{"compound": "La2Zn5Al3", "space_group": "Ibam", "method": "r²SCAN", "cell volume per atom [Å³/atom]": 19.8}
{"compound": "orthorhombic V₅O₆(BO₃)", "space_group": "Cmc2₁", "method": "r²SCAN+U", "E_f [eV atom⁻¹]": -2.48}